Calculated properties

We ran DFT (r2SCAN) on PtMgLa (Pnma) and found that its 5d-projected electron count per La site in the occupied bands is 2.4, its centroid of the occupied La 5d PDOS (E_F = 0) is -2.38 eV, its 4f-projected electron count per La site in the occupied bands is 0.2, its centroid of the occupied La 4f PDOS (E_F = 0) is -2.05 eV, its 5d-projected electron count per Pt site in the occupied bands is 9.1 and its centroid of the occupied Pt 5d PDOS (E_F = 0) is -3.44 eV.

When Mn3OF5 (P-1) is calculated with r2SCAN+U, the 3d-projected electron count per Mn site in the occupied bands is 5.0, the centroid of the occupied Mn 3d PDOS (E_F = 0) is -3.42 eV, the 2p-projected electron count per O site in the occupied bands is 5.1, the centroid of the occupied O 2p PDOS (E_F = 0) is -3.66 eV, the 2p-projected electron count per F site in the occupied bands is 5.7 and the centroid of the occupied F 2p PDOS (E_F = 0) is -5.68 eV.

When C8H12ClCu (P-1) is calculated with r2SCAN+rVV10, the 3d-projected electron count per Cu site in the occupied bands is 9.6, the occupied Cu 3d band centre relative to the VBM is -1.29 eV, the 2p-projected electron count per C site in the occupied bands is 3.2, the 1s-projected electron count per H site in the occupied bands is 0.7, the occupied H 1s band centre relative to the VBM is -4.90 eV and the 3p-projected electron count per Cl site in the occupied bands is 5.6.

We ran DFT (r2SCAN) on CsScS2O8 (P-3m1) and found that its 2p-projected electron count per O site in the occupied bands is 4.9 and its occupied O 2p band centre relative to the VBM is -2.73 eV.

We ran DFT (r2SCAN) on MnTa2B2 (Immm) and found that its 5d-projected electron count per Ta site in the occupied bands is 4.0, its centroid of the occupied Ta 5d PDOS (E_F = 0) is -3.00 eV, its 3d-projected electron count per Mn site in the occupied bands is 5.7, its centroid of the occupied Mn 3d PDOS (E_F = 0) is -2.48 eV, its 2p-projected electron count per B site in the occupied bands is 2.6 and its centroid of the occupied B 2p PDOS (E_F = 0) is -4.10 eV.

We ran r2SCAN+rVV10 on ScCsP2Se3S4 (C2) and found that its 5p-projected electron count per Cs site in the occupied bands is 6.0, its occupied Cs 5p band centre relative to the VBM is -7.34 eV, its 3d-projected electron count per Sc site in the occupied bands is 1.6, its 3p-projected electron count per P site in the occupied bands is 2.9, its 4p-projected electron count per Se site in the occupied bands is 4.5 and its occupied Se 4p band centre relative to the VBM is -1.94 eV.

We ran r2SCAN+rVV10 on C12H38CuN16O12 (P-1) and found that its 3d-projected electron count per Cu site in the occupied bands is 9.3, its occupied Cu 3d band centre relative to the VBM is -2.96 eV, its 2p-projected electron count per C site in the occupied bands is 2.3, its occupied C 2p band centre relative to the VBM is -6.39 eV, its 2p-projected electron count per O site in the occupied bands is 4.5 and its occupied O 2p band centre relative to the VBM is -5.11 eV.

When Ra2PtThO6 (Fm-3m) is calculated with DFT (r2SCAN), the 5d-projected electron count per Pt site in the occupied bands is 7.6, the occupied Pt 5d band centre relative to the VBM is -3.37 eV, the 6d-projected electron count per Th site in the occupied bands is 1.7, the occupied Th 6d band centre relative to the VBM is -3.55 eV, the 5f-projected electron count per Th site in the occupied bands is 0.8 and the occupied Th 5f band centre relative to the VBM is -2.39 eV.

When PtNi2Hf (P4/mmm) is calculated with DFT (r2SCAN), the 5d-projected electron count per Hf site in the occupied bands is 3.1, the centroid of the occupied Hf 5d PDOS (E_F = 0) is -4.15 eV, the 3d-projected electron count per Ni site in the occupied bands is 8.9, the centroid of the occupied Ni 3d PDOS (E_F = 0) is -2.50 eV, the 5d-projected electron count per Pt site in the occupied bands is 8.9 and the centroid of the occupied Pt 5d PDOS (E_F = 0) is -4.80 eV.

When Al2Ru3Mn (Cmmm) is calculated with DFT (r2SCAN), the 3d-projected electron count per Mn site in the occupied bands is 5.5, the centroid of the occupied Mn 3d PDOS (E_F = 0) is -2.71 eV, the 4d-projected electron count per Ru site in the occupied bands is 7.5, the centroid of the occupied Ru 4d PDOS (E_F = 0) is -2.30 eV, the 3p-projected electron count per Al site in the occupied bands is 2.1 and the centroid of the occupied Al 3p PDOS (E_F = 0) is -3.55 eV.

When Zn3Ta4Y2C3 (C2/c) is calculated with DFT (r2SCAN), the 2p-projected electron count per C site in the occupied bands is 3.3 and the centroid of the occupied C 2p PDOS (E_F = 0) is -4.10 eV.

When CsAgTe3 (C2/c) is calculated with r2SCAN+rVV10, the 5p-projected electron count per Cs site in the occupied bands is 6.0, the occupied Cs 5p band centre relative to the VBM is -8.63 eV, the 4d-projected electron count per Ag site in the occupied bands is 9.8, the occupied Ag 4d band centre relative to the VBM is -4.25 eV, the 5s-projected electron count per Te site in the occupied bands is 1.9 and the occupied Te 5s band centre relative to the VBM is -10.98 eV.

When K3CrBrF6 (Pbam) is calculated with r2SCAN+U, the 2p-projected electron count per F site in the occupied bands is 5.6 and the occupied F 2p band centre relative to the VBM is -2.99 eV.

We ran DFT (r2SCAN) on AuTi3C2 MAX phase and found that its 3d-projected electron count per Ti site in the occupied bands is 2.8, its centroid of the occupied Ti 3d PDOS (E_F = 0) is -2.71 eV, its 5d-projected electron count per Au site in the occupied bands is 9.6, its centroid of the occupied Au 5d PDOS (E_F = 0) is -4.74 eV, its 2p-projected electron count per C site in the occupied bands is 3.4 and its centroid of the occupied C 2p PDOS (E_F = 0) is -3.35 eV.

When Ti3LiN4 (Cmmm) is calculated with DFT (r2SCAN), the 3d-projected electron count per Ti site in the occupied bands is 2.3, the centroid of the occupied Ti 3d PDOS (E_F = 0) is -4.22 eV, the 2p-projected electron count per N site in the occupied bands is 4.2 and the centroid of the occupied N 2p PDOS (E_F = 0) is -4.27 eV.

When Rb2SnI6O18 (R-3) is calculated with DFT (r2SCAN), the 4p-projected electron count per Rb site in the occupied bands is 6.0, the occupied Rb 4p band centre relative to the VBM is -7.93 eV, the 5s-projected electron count per Sn site in the occupied bands is 0.6, the occupied Sn 5s band centre relative to the VBM is -7.19 eV, the 5p-projected electron count per Sn site in the occupied bands is 0.9 and the occupied Sn 5p band centre relative to the VBM is -4.73 eV.